Rh4InAs3 (Pm) | r2SCAN meta-GGA | conventional cell volume 130.2 Å³ | number of formula units Z 1 | volume per atom 16.27 Å³
orthorhombic ordered Ta2.5Nb0.5S2 (Aem2, orthorhombic) | r2SCAN+rVV10 | unit cell volume 726.8 Å³ | number of atoms in the cell 40
trigonal WCr3Al2C2 (P3m1, trigonal) | PET-OMat-S (machine-learned potential) | cell volume V 94.38 Å³ | number of atoms in the cell 8
Mn6PtNiN2 (P4/mmm) | r2SCAN+rVV10 | volume of the conventional unit cell (10 atoms) 101.1 Å³
stannite-type Cu2CdGeTe4 | r2SCAN meta-GGA | unit cell volume 457.6 Å³ | number of formula units Z 2 | volume per atom 28.60 Å³
hcp La (P63/mmc) | GGA-PBE | volume of the conventional unit cell 75.67 Å³ | number of atoms in the cell 2 | volume per atom 37.83 Å³
rhombohedral Cs3BiCl6 (R-3c, rhombohedral) | r2SCAN+rVV10 | cell volume V (hexagonal axes) 2332 Å³ | number of atoms in the cell 60 | volume per atom 38.86 Å³
orthorhombic AuCoSn8 (C222, orthorhombic) | PET-OMat-S (machine-learned potential) | unit-cell volume 490.0 Å³ | number of atoms in the cell 20
tetragonal La3Fe2N6 (I4/mmm, tetragonal) | r2SCAN meta-GGA | unit-cell volume 298.1 Å³ | number of atoms in the cell 22 | volume per atom 13.55 Å³
orthorhombic Y2Ni2Al (Immm, orthorhombic) | MACE-MPA-0 (machine-learned potential) | unit cell volume 191.1 Å³ | number of atoms in the cell 10
tetragonal RbSrPaO4 (I4mm, tetragonal) | r2SCAN meta-GGA | volume of the conventional unit cell 255.8 Å³ | number of formula units Z 2
trigonal BaTa2O6 (P-31m, trigonal) | PBE0 | unit-cell volume 141.1 Å³ | number of atoms in the cell 9
trigonal GaAlN2 (P3m1, trigonal) | MACE-MPA-0+D3(BJ) (machine-learned potential) | cell volume 87.49 Å³ | number of formula units Z 2 | volume per atom 10.94 Å³
tetragonal Rb6Au4BrCl (I4/mmm, tetragonal) | r2SCAN meta-GGA | conventional cell volume 815.5 Å³ | number of atoms in the cell 24
Li2PbGeSe2S2 (Fmm2) | GGA-PBEsol | unit cell volume 689.6 Å³ | number of formula units Z 4
trigonal ordered Ga0.5Al0.5P (P3m1, trigonal) | MACE-MPA-0 (machine-learned potential) | conventional cell volume 250.9 Å³ | number of atoms in the cell 12
trigonal LaLuO3 (P3m1, trigonal) | CHGNet 0.3.0 (machine-learned potential) | volume of the unit cell 73.73 Å³ | number of atoms in the cell 5 | volume per atom 14.75 Å³
rhombohedral NiVF6 (R-3, rhombohedral) | r2SCAN+rVV10 | unit cell volume (hexagonal axes) 272.9 Å³ | number of formula units Z 3
HfZrCN (R3m) | PET-MAD-S 1.6 (machine-learned potential) | volume of the unit cell (hexagonal axes, Z = 3) 148.2 Å³
monoclinic Mg2Zn4S3Te3 (Cm, monoclinic) | GGA-PBEsol | unit-cell volume (Z = 2) 593.6 Å³
tetragonal Sr5Sn3F (I4/mcm, tetragonal) | r2SCAN meta-GGA | cell volume 1185 Å³ | number of atoms in the cell 36
tetragonal NaLiFe2O4 (I-4, tetragonal) | r2SCAN+U | volume of the unit cell (16 atoms) 196.8 Å³
triclinic NbRuNiCu (P-1, triclinic) | HSE06 hybrid DFT | unit cell volume 52.50 Å³ | number of formula units Z 1
trigonal ordered SnSe0.5Te1.5 (P3m1, trigonal) | PBE+D3(BJ) | volume of the conventional unit cell (6 atoms) 176.6 Å³
In2Cu (P-3m1) | WC | volume of the unit cell 60.76 Å³ | number of formula units Z 1 | volume per atom 20.25 Å³
tetragonal YInGa2N4 (I-4, tetragonal) | SCAN | cell volume 221.7 Å³ | number of atoms in the cell 16
Bi3GaSe6 (P21/m) | r2SCAN+rVV10 | conventional cell volume (Z = 2) 565.4 Å³ | volume per atom 28.27 Å³
monoclinic SnReCl8 (P2, monoclinic) | r2SCAN+rVV10 | volume of the conventional unit cell (10 atoms) 255.5 Å³
tetragonal ZnFeS2 (P-4m2, tetragonal) | r2SCAN meta-GGA | unit cell volume (Z = 1) 77.56 Å³
monoclinic HfSn2PtSe8 (P2/m, monoclinic) | PET-OMat-S+D3(BJ) (machine-learned potential) | unit cell volume (12 atoms) 291.9 Å³
MgNiGa (I4mm) | r2SCAN meta-GGA | unit cell volume 86.27 Å³ | number of atoms in the cell 6
rhombohedral TiP2S6 (R3, rhombohedral) | r2SCAN+rVV10 | unit cell volume (hexagonal axes) 595.9 Å³ | number of formula units Z 3 | volume per atom 22.07 Å³